hexagonal Sc2Pd (P-62m) was studied in r2SCAN, where its wavelength of the dip in R(λ) equals 400 nm and its reflectivity at the bottom of the spectral dip equals 36 %.
Within r2SCAN, SrCdGa3 (I-4m2) is found to have a wavelength of the dip in R(λ) of 430 nm and a reflectivity at the bottom of the spectral dip of 58 %.
Within r2SCAN, hexagonal Sr2Au3Al6 (P-62m) is found to have a wavelength of the dip in R(λ) of 530 nm and a reflectivity at the bottom of the spectral dip of 49 %.
Sr5Cu4 (P63/mcm) was studied in r2SCAN, where its wavelength of the dip in R(λ) equals 410 nm and its reflectivity at the bottom of the spectral dip equals 40 %.
tetragonal VMoNi2 (P4/mmm) was studied in r2SCAN, where its wavelength of the dip in R(λ) equals 470 nm and its reflectivity at the bottom of the spectral dip equals 58 %.
rhombohedral Ti2GaC (R-3m) was studied in r2SCAN, where its wavelength of the dip in R(λ) equals 450 nm and its reflectivity at the bottom of the spectral dip equals 48 %.
Within r2SCAN+rVV10, YScAsTe (R3m) is found to have a wavelength of the dip in R(λ) of 530 nm and a reflectivity at the bottom of the spectral dip of 32 %.
Al8Si (I4/mmm) was studied in r2SCAN, where its wavelength of the dip in R(λ) equals 700 nm and its reflectivity at the bottom of the spectral dip equals 82 %.
Within r2SCAN, CaU3P4 (Cmmm) is found to have a wavelength of the dip in R(λ) of 610 nm and a reflectivity at the bottom of the spectral dip of 32 %.
Sr2Y2Si2O (I4/mmm) was studied in r2SCAN, where its wavelength of the dip in R(λ) equals 590 nm and its reflectivity at the bottom of the spectral dip equals 33 %.
monoclinic La6P3TeS2 (C2/m) was studied in r2SCAN+rVV10, where its wavelength of the dip in R(λ) equals 400 nm and its reflectivity at the bottom of the spectral dip equals 24 %.
orthorhombic NiZnGa2 (Cmcm) was studied in r2SCAN, where its wavelength of the dip in R(λ) equals 660 nm and its reflectivity at the bottom of the spectral dip equals 56 %.
Within r2SCAN, cubic Sc4Ir7Ga6 (Im-3m) is found to have a wavelength of the dip in R(λ) of 650 nm and a reflectivity at the bottom of the spectral dip of 39 %.
tetragonal SrCu4BiP2 (P4/mmm) was studied in r2SCAN, where its wavelength of the dip in R(λ) equals 510 nm and its reflectivity at the bottom of the spectral dip equals 33 %.